Simulation summary

KC<sub>8</sub> [P6/mmm] | r2SCAN | cell volume 113.3 Å³ | number of atoms in the cell 9
CuNiCoFeO4 [P21/m] | r²SCAN+U | volume of the unit cell 167.0 Å³ | number of atoms in the cell 16